According to r2SCAN + spin-orbit coupling, C14H17N3O2 (space group P-1) has a r2SCAN gap with the coupling of 2.83 eV.
At the r2SCAN + spin-orbit coupling level, InGeSbO6 (space group P42nm) shows a r2SCAN gap with the coupling of 1.53 eV.
According to r2SCAN + spin-orbit coupling, FrOH·H2O (space group Amm2) has a r2SCAN gap with the coupling of 4.43 eV.
According to r2SCAN + spin-orbit coupling, Rb2GeBr6 (space group Fm-3m) has a r2SCAN gap with the coupling of 0.83 eV.
According to r2SCAN + spin-orbit coupling, CaGe3Se4 (space group Pm) has a r2SCAN gap with the coupling of 0.71 eV.
At the r2SCAN + spin-orbit coupling level, Tl3Bi2ScS6 (space group C2/m) shows a r2SCAN gap with the coupling of 0.78 eV.
At the r2SCAN + spin-orbit coupling level, aluminum monotelluride (AlTe) (space group P63/mmc) shows a r2SCAN gap with the coupling of 1.05 eV.
According to r2SCAN + spin-orbit coupling, GaPoCl (space group Pnnm) has a r2SCAN gap with the coupling of 1.26 eV.
At the r2SCAN + spin-orbit coupling level, LiAcOBr2 (space group P4/nmm) shows a r2SCAN gap with the coupling of 4.49 eV.
At the r2SCAN + spin-orbit coupling level, TeSeO4 (space group Cc) shows a r2SCAN gap with the coupling of 3.28 eV.
At the r2SCAN + spin-orbit coupling level, C18H18Bi2Br6S4 (space group P-1) shows a r2SCAN gap with the coupling of 1.78 eV.
At the r2SCAN + spin-orbit coupling level, Li2BeBr4 (space group I-42m) shows a r2SCAN gap with the coupling of 5.66 eV.
At the r2SCAN + spin-orbit coupling level, AlThSbO6 (space group P312) shows a r2SCAN gap with the coupling of 4.52 eV.
According to r2SCAN + spin-orbit coupling, KH3PO3F (space group P21/c) has a r2SCAN gap with the coupling of 7.40 eV.